Calculated properties

r2SCAN run on UNi4Sn in F-43m, (110) surface, ending in UNi2Sn over 2 Ni finished: WF = 3.80 eV